Simulation summary

r2SCAN+rVV10 predicts that Na₂H₂P₂O₇·6H₂O (C2/c, #15) has an electron effective mass m* along a direction tilted 12° from the reciprocal axis a* of 0.54 m₀ and a m_e* perpendicular to that axis of 0.52 m₀.
DFT (r2SCAN) gives La₂ZnHfO₆ (R3̄, #148) an electron effective mass in the ab plane of 4.5 m₀ and an effective mass of electrons along the crystallographic c axis of 2.7 m₀.
DFT (r2SCAN) predicts that CsYP₄O₁₂ (P2₁/c, #14) has an effective mass m_n* for electrons 4° away from the c axis of 0.56 m₀, a m_e*[010] of 0.58 m₀ and an electron effective mass m* along a direction tilted 4° from the reciprocal axis a* of 0.59 m₀.
r2SCAN+rVV10 predicts that KLiSnCl6 (P-31c) has an electron effective mass in the ab plane of 1.8 m₀ and an effective mass of electrons along the crystallographic c axis of 2.5 m₀.
DFT (r2SCAN) gives BiOSe (I4/mmm) an electron effective mass in the ab plane of 0.22 m₀ and an effective mass of electrons along the crystallographic c axis of 0.89 m₀.
r2SCAN+U gives Ba₄Fe₂WMoO₁₂ (C2, #5) a m_e*[010] of 0.95 m₀, an electron effective mass m* along a direction tilted 18° from the reciprocal axis a* of 2.8 m₀ and an effective mass m_n* for electrons 18° away from the c axis of 8.3 m₀.
r2SCAN+rVV10 predicts that Tl₃PmAc₂S₆ (C2/m, #12) has an electron effective mass at 2° from the a axis of 0.74 m₀, a m_e*[010] of 1.2 m₀ and an electron effective mass m_e* at 2° from the (001) normal of 2.1 m₀.
r2SCAN+rVV10 gives LaAgSn₂Se₄ (P2/m, #10) a m_e*[010] of 0.21 m₀, an electron effective mass m* along a direction tilted 16° from the reciprocal axis a* of 0.39 m₀ and an effective mass m_n* for electrons 16° away from the c axis of 1.4 m₀.